DFT results

Pd4Pt4Si [Cm]; GGA-PBEsol; cell volume V (18 atoms) 260.6 Å³; volume per atom 14.48 Å³